Calculated properties

With r2SCAN+rVV10, we obtain for a film of cubic ScAl3(100) on orthorhombic Mg2SiO4(101) a shortest distance across of 2.13 Å and an interface dipole of 2.04 eV.